DFT results

WC-type tantalum nitride, (11-20) facet, d_slab = 4.4 Å | optB88-vdW (remark: doubtful: it includes the strain energy of another functional's geometry) | surface energy γ: 3.5 J/m²
Pd3Al in No. 140, (101) facet, d_slab = 6.7 Å | PET-OMat-S (machine-learned potential) | surface energy γ: 1.3 J/m²
Sc2MgSi2 in P4/mbm, (201) surface, ending in Si over Sc | r2SCAN | surface energy γ: 1.4 J/m²
Ni5Cu4 in No. 139, (001) facet, d_slab = 3.5 Å | MACE-MPA-0 (machine-learned potential) | surface energy γ: 1.8 J/m²
chalcopyrite BeGeAs2, (213) facet | r2SCAN (remark: may be polar) | surface energy γ: 1.1 J/m²
zinc germanate in No. 122, (110) facet | r2SCAN | surface energy γ: 1.0 J/m²
Cr2B9P13 in P3m1, (0001) surface | r2SCAN | surface energy γ: 1.6 J/m²
Ti6Ni7 in No. 166, (10-11) facet, d_slab = 4.0 Å | r2SCAN | surface energy γ: 2.5 J/m²
Pb4SnSe4Te in No. 8, (010) facet, d_slab = 8.7 Å | HSE12s (remark: doubtful: it includes the strain energy of another functional's geometry) | surface energy γ: 0.2 J/m²
LaPdCd in No. 189, (11-20) facet | r2SCAN | surface energy γ: 1.0 J/m²
ordered Cd0.25Zn0.75S in No. 215, (310) facet | r2SCAN | surface energy γ: 0.7 J/m²
Mg2HfZr3N6 in No. 2, (111) facet | r2SCAN | surface energy γ: 1.4 J/m²